Simulation summary

We ran r²SCAN+rVV10 on B2 HoMg(100) on top of sulvanite-type copper tantalum telluride (100) and found that its shortest nearest-neighbor distance across the interface is 2.62 Å and its interfacial dipole shift is -1.10 eV.

We ran MACE-MPA-0 (machine-learned potential) on PbIn2O4 [Fd-3m] and found that its V/N is 16.0 Å³/atom.

When the calcium magnesium gold nitride Ca$_{2}$MgAuN [P4/mmm, No. 123] is calculated with DFT (r2SCAN), the intensity reflection coefficient at 450 nm is 25 %, the intensity reflection coefficient at 550 nm is 20 %, the intensity reflection coefficient at 633 nm is 19 % and the intensity reflection coefficient at 650 nm is 24 %.

We ran DFT (PBEsol) on B$_{5}$NAs$_{4}$ [R3m, No. 160] and found that its V/N is 12.2 Å³/atom.